1. durangite (NaAlAsO4F): HSE06 calculated smallest direct band-gap energy Eg,dir 6.01 eV
2. orthorhombic Gd3B2N4 (Immm): r2SCAN (remark: the magnetic order is undecided) max. atomic moment 6.96 μB, magnetisation μ0M 0.00 T, magnitude of the spin polarisation P at the Fermi energy 0.0 %, energy change from FM to the most stable non-FM ordering -9 meV per magnetic atom